Computed values

crystal & symmetry & method & remark & magnon energy bandwidth [meV] \\
\hline
ScMnGa & Imma & r²SCAN & With all its spins parallel, the crystal lies 35 meV per spin above this order in r2SCAN, which is far less than in the model. So its spins don't follow the model, and none of these values can be relied on & 178 \\